DFT results

* delafossite CuFeO2 in #166: r²SCAN+U ΘCW -43 K
* Fr2TcF6 in P-3m1: r2SCAN meta-GGA ΘCW -2.0 K
* Ba3MnSb2O9 in P-3m1: r²SCAN+U ΘCW -111 K
* C12H22CoO6 in #2: r²SCAN+rVV10 ΘCW -0.68 K
* V5Ga4 in #139: r2SCAN meta-GGA ΘCW -1680 K
* BaRhNbO6 in #5: r2SCAN meta-GGA (remark: Some of its fitted couplings may be false, so none of these values can be relied on) ΘCW -12 K
* SrYCr2O8 in #22: r²SCAN+U ΘCW 14 K
* RbK2CrO4 in #42: r²SCAN+U ΘCW -2.9 K
* CrSiF6·4H2O in #14: r²SCAN+U+rVV10 ΘCW 0.35 K
* La2Y2Co in #12: r2SCAN meta-GGA ΘCW 42 K
* inverse weberite MnFeF5·2H2O: r²SCAN+U ΘCW -365 K [observed: Curie-Weiss temperature -267 K (powder, magnetic susceptibility)]
* La3OsO8 in #2: r2SCAN meta-GGA ΘCW -49 K